According to r2SCAN meta-GGA, monoclinic Hf-Fe-Ga compound Hf3FeGa3 (space group C2/m) has a largest on-site spin moment (sphere-integrated) of 2.47 μB.

According to r2SCAN meta-GGA, hexagonal Fe6ZnGe6 (iron zinc germanide) (space group P6/mmm) has a Fe-site Vzz of -4.50 ×10²¹ V/m², an EFG asymmetry (Fe) of 0.07, a Zn-site Vzz of -2.61 ×10²¹ V/m², an EFG asymmetry (Zn) of 0.00, an unsigned quadrupole coupling constant (QCC) of Zn of 7.69 MHz and a max. NQR freq. (Zn) of 2.31 MHz.

According to vdW-DF-C09, ScAl2N3 (space group Imm2) has a V/N of 12 Å³ per atom.

According to r2SCAN+rVV10, BL InSe (remark: this method failed a lab check: work of separation) has a separation work of 0.241 J m-2.

According to r2SCAN meta-GGA, tetragonal PdPtSe2 (palladium platinum selenide) (space group P4_2/m) (temperature: 300, grain: 50) has a four-phonon (4ph) share of scattering among the phonons responsible for heat transport at room temperature from the Peierls–Boltzmann equation in r2SCAN of 12.6 %, a mean free path above which phonons carry half of the heat at room temperature (Boltzmann transport, r²SCAN) of 147.7 nm and a fraction of bulk lattice thermal conductivity retained at a grain size of 50 nm at room temperature (r2SCAN) of 32 %.

According to r2SCAN meta-GGA, tetragonal Mg-In-Bi compound Mg5In4Bi (space group P4/mmm) has a wavelength of the reflectance dip of 480 nm and a R at the reflectance dip of 74 %.

At the r2SCAN meta-GGA level, ZnAlPS (space group R3m) shows a Fröhlich α for holes of 0.69 and an electron Fröhlich coupling constant of 0.54.

At the HSE06 hybrid DFT level, monoclinic Li2CsCl2I (space group P2_1/m) (remark: doubtful) shows a harmonic mean of the directional hole effective masses of 2.946 m0.

At the HISS level, orthorhombic Al4AsP3 (space group Pmm2) shows a calculated lowest direct band-gap energy E_dir of 2.458 eV.

According to r2SCAN+rVV10, a cubic SrHg(110)/cubic In2O3(110) stack has a closest atomic contact across the interface of 2.27 Å and an interface dipole of -1.34 eV.

At the r2SCAN+U level, FrFePO4·6H2O (space group Imm2) shows a TCW of -0.31 K.

At the r2SCAN meta-GGA level, the (1 0 0) facet of tetragonal CaCrO4 (calcium chromium oxide) (space group I4_1/amd) (terminated by O over CaCrO2) shows an occupied surface-state energy relative to the VBM of 0.18 eV and a tensile surface stress τ averaged over in-plane directions of 0.7 N/m.

At the r2SCAN meta-GGA level, a self-trapped electron in Cs2HfF6 (space group P-3m1) shows a self-trapping energy of 1.31 eV, an Ec − Et of 3.05 eV, a lattice distortion energy of 1.74 eV and a barrier height for site-to-site hopping of 0.32 eV.

At the r2SCAN meta-GGA level, tetragonal V-Fe-Ru compound V2FeRu (space group P4/mmm) shows an average Bader volume of V of 9.9 Å³, an average Bader volume of Fe of 13.7 Å³ and an average Bader volume of Ru of 17.7 Å³.

According to r2SCAN+SOC, conduction electrons in tetragonal Hf2Ni2GaSb (hafnium nickel gallium antimonide) (space group I-42d) (remark: The undoped crystal's own electrons and holes change the coefficient by 10 μV/K or more up to 10¹⁸ per cm³ at 600 K and up to 10¹⁹ at 900 K, and the second set's often at heavier doping and lower temperature too. Those values hang on the gap, and on giving electrons and holes the same relaxation time. HSE06 gives these bands a gap of 0.50 eV) has a Seebeck coefficient α for a doping density of 1e+18/cm³ at 600 K of -371 uV/K, a Seebeck coefficient α for a doping density of 1e+19/cm³ at 600 K of -439 uV/K, a Seebeck coefficient α for a doping density of 1e+20/cm³ at 600 K of -254 uV/K and a Seebeck coefficient α for a doping density of 1e+21/cm³ at 600 K of -92 uV/K.

At the HSE06 hybrid DFT level, the Ca 2p3/2 core level of rhombohedral Ca4PdO6 (calcium palladium oxide) (space group R-3c) shows a binding energy below the valence band edge of 342.75 eV.

At the HSE06 hybrid DFT level, orthorhombic HgNaAsO4 (space group Cmcm) shows a calculated direct band gap of 3.44 eV, a calculated band gap including spin-orbit coupling of 2.92 eV and a calculated minimum vertical band gap in the presence of SOC of 3.45 eV.

According to r2SCAN+rVV10, monoclinic Li3TeO4H (space group P2_1/m) has an elastic tensor component C46 of 4.6 GPa.

At the r2SCAN meta-GGA level, rhombohedral ZrTaC2 (zirconium tantalum carbide) (space group R-3m) shows an average Bader volume of Zr of 11.2 Å³, an average Bader volume of Ta of 11.1 Å³ and an average Bader volume of C of 12.9 Å³.

At the r2SCAN meta-GGA level, cubic KVN2 (potassium vanadium nitride) (space group Fd-3m) (remark: doubtful) shows a harmonic mean of the directional hole effective masses of 0.292 m0.

At the r2SCAN+U level, rhombohedral KIn2NpI6 (potassium indium neptunium iodide) (space group R3) shows an E_above_hull of 34 meV per atom and a mass density of 4.36 g/cm3.

At the r2SCAN meta-GGA level, tetragonal Gd-Cu-In compound Gd2Cu2In (space group P4/mbm) shows an average Bader volume of Gd of 18.9 Å³, an average Bader volume of Cu of 20.6 Å³ and an average Bader volume of In of 29.1 Å³.

At the DFT (PBEsol) level, tetragonal Hf-Ta-In compound HfTaIn4 (space group P4/mmm) (+2% (001) biaxial strain) (remark: without LO-TO splitting) shows a highest phonon wavenumber at q = 0 (without LO–TO splitting) of 169 cm⁻¹.

According to r2SCAN meta-GGA, orthorhombic ScHf3N4 (scandium hafnium nitride) (space group Cmmm) has a smallest principal value of ħω_p of 7.32 eV, a second-largest principal plasma energy ħω_p as a fraction of the largest of 0.94, a solar absorption efficiency of a flat surface of 13 %, a visible light transmittance of a film 10 nm thick of 75 %, a localized surface plasmon resonance quality factor −ε1/ε2 at 633 nm of 10.15 and an optical reflectivity at a wavelength of 633 nm of 95 %.